First-principles data

r2SCAN predicts that Ti2RuPt (#123) has an unscreened plasma frequency of 4.84 eV, an rms Fermi velocity ⟨v_F²⟩^(1/2) of 3.60 ×10⁵ m/s, an interconnect figure of merit ρλ of 8.27 ×10⁻¹⁶ Ω m², a minimum unscreened plasma frequency of 4.77 eV, a highest plasma frequency ω_p in any direction of 4.88 eV and a ρ × λ (best axis) of 8.05 ×10⁻¹⁶ Ω m².
r2SCAN predicts that BaP8 (#2) (at 300 K) has a 50% thermal conductivity accumulation frequency at 100 nm grain size of 53 1/cm and a 90% thermal conductivity accumulation frequency at 100 nm grain size of 166 1/cm.
r²SCAN shifted to the HSE06 gap gives MgGeWO6 (#163) a RI at 589 nm (polarization ⊥ c) of 2.24 and a n (E ∥ c, λ = 589 nm) of 2.06.
r2SCAN predicts that CuAu-ordered CuInS2 (#115) has a one-dimensional rms displacement of Cu atoms at 298 K of 0.133 angstrom, a one-dimensional rms displacement of In atoms at 298 K of 0.103 angstrom and a one-dimensional rms displacement of S atoms at 298 K of 0.100 angstrom.
r2SCAN predicts that ordered Ba0.75Sr0.25Zn (#123) (remark: metallic, and in good metals electrons carry most of the heat) has a bulk-to-shear modulus ratio of 1.47, a longitudinal speed of sound of 3.09 km s⁻¹, a transverse acoustic velocity of 1.85 km s⁻¹, an average sound velocity of 2.04 km s⁻¹, a Θ_D of 190 K and a κ_min of 0.37 W m-1 K-1.
r2SCAN gives HfNbMn (#107) an unscreened plasma frequency of 4.96 eV, an rms Fermi velocity ⟨v_F²⟩^(1/2) of 4.23 ×10⁵ m/s, an interconnect figure of merit ρλ of 9.18 ×10⁻¹⁶ Ω m², a minimum unscreened plasma frequency of 3.81 eV, a highest plasma frequency ω_p in any direction of 5.45 eV and a ρ × λ (best axis) of 7.53 ×10⁻¹⁶ Ω m².
rev-vdW-DF2 gives orthorhombic OsB2 (Pmmn) (+2% biaxial strain in the (001) plane) an electronic density of states near the Fermi level (within about 0.2 eV) of 0.216 states/eV per atom.
r²SCAN+rVV10 with HSE06 band edges gives Cmcm SnSe(010) on F-43m TiPtGe(100) a VBO (SnSe − TiPtGe) of -0.04 eV and a CBO (SnSe − TiPtGe) of -1.05 eV.
AM05 predicts that KAuS3 (001) (#15) (10.3 Å film) has a conduction band minimum below the vacuum level of 2.65 eV.
PBEsol predicts that BaLaZr2O6 (#123) has a minimum optical phonon frequency ω_min at the Γ point (imaginary modes negative) of -78.93 1/cm.
r²SCAN+rVV10 predicts that Sr3GaSb3 (#14) has a m_e* (7° from [001]) of 0.46 mₑ, an effective mass of electrons along the crystallographic b axis of 0.77 mₑ and an electron eff. mass (7° off the (100) normal) of 0.82 mₑ.
r²SCAN+rVV10 gives C10H12Br4CoN2 (#2) a local magnetic moment on Co of 2.50 μ_B.